DFT results

Ag2MgSnTe4 in I-4, No. 82, temperature: 300 K by r2SCAN+rVV10 → phonon frequency at which cumulative κ_lat reaches 50% of the total 16 1/cm, phonon frequency at which cumulative κ_lat reaches 90% of the total 54 1/cm
BaSrMn2O5 in P4/mmm, No. 123, temperature: 600 K by r2SCAN+U → phonon frequency at which cumulative κ_lat reaches 50% of the total 70 1/cm, phonon frequency at which cumulative κ_lat reaches 90% of the total 277 1/cm
Sr3Te2Se in P-3m1, No. 164, temperature: 300 K by r2SCAN+rVV10 → phonon frequency at which cumulative κ_lat reaches 50% of the total 59 1/cm, phonon frequency at which cumulative κ_lat reaches 90% of the total 106 1/cm
BaLaCuS3 in Pnma, No. 62, temperature: 600 K by r2SCAN+rVV10 → phonon frequency at which cumulative κ_lat reaches 50% of the total 44 1/cm, phonon frequency at which cumulative κ_lat reaches 90% of the total 111 1/cm
BaMnSi2S6 in C2/c, at 600 K by r2SCAN meta-GGA → phonon frequency at which cumulative κ_lat reaches 50% of the total 48 1/cm, phonon frequency at which cumulative κ_lat reaches 90% of the total 412 1/cm
Ba2ZnN2 in I4/mmm, No. 139, temperature: 300 K by r2SCAN meta-GGA → phonon frequency at which cumulative κ_lat reaches 50% of the total 59 1/cm, phonon frequency at which cumulative κ_lat reaches 90% of the total 264 1/cm
monoclinic Y2O3, temperature: 600 K by r2SCAN meta-GGA → phonon frequency at which cumulative κ_lat reaches 50% of the total 66 1/cm, phonon frequency at which cumulative κ_lat reaches 90% of the total 257 1/cm
WMoTe3Se in P-6m2, No. 187, temperature: 300 K by r2SCAN+rVV10 → phonon frequency at which cumulative κ_lat reaches 50% of the total 56 1/cm, phonon frequency at which cumulative κ_lat reaches 90% of the total 94 1/cm
CaBe2As2 in P-3m1, No. 164, temperature: 600 K by r2SCAN meta-GGA → phonon frequency at which cumulative κ_lat reaches 50% of the total 116 1/cm, phonon frequency at which cumulative κ_lat reaches 90% of the total 168 1/cm
CaCrP2O7 in P-1, No. 2, temperature: 600 K by r2SCAN+U → phonon frequency at which cumulative κ_lat reaches 50% of the total 75 1/cm, phonon frequency at which cumulative κ_lat reaches 90% of the total 279 1/cm
Rb2Se3 in Cmc21, No. 36, temperature: 300 K by r2SCAN+rVV10 → phonon frequency at which cumulative κ_lat reaches 50% of the total 27 1/cm, phonon frequency at which cumulative κ_lat reaches 90% of the total 62 1/cm
Ba3Hf2TiO9 in P-3m1, No. 164, temperature: 300 K by r2SCAN meta-GGA → phonon frequency at which cumulative κ_lat reaches 50% of the total 77 1/cm, phonon frequency at which cumulative κ_lat reaches 90% of the total 251 1/cm